DFT results

Within r2SCAN with independent particles and HSE06's gap, Mn₃Ge₅Br₁₆ (space group #8) (gap: HSE06, wavelength: 589, thickness: 500) is found to have a polarization-dependent absorption edge shift of 0.06 eV, an abs. coeff. (589 nm) of 0.00 per μm, a theoretical maximum solar cell efficiency for a film 500 nm thick of 0.2 %, a high-frequency dielectric constant ε_∞ in the independent-particle approximation of 4.46 and a constringence of 14.5.
Within r2SCAN+rVV10 with independent particles and HSE06's gap, Li₇Cu₂N₃ (space group #166) is found to have a polarization-dependent absorption edge shift of 0.39 eV, a high-frequency dielectric constant ε_∞ in the independent-particle approximation of 6.42, a theoretical maximum solar cell efficiency for a film 500 nm thick of 14.8 % and an abs. coeff. (589 nm) of 13.40 per μm.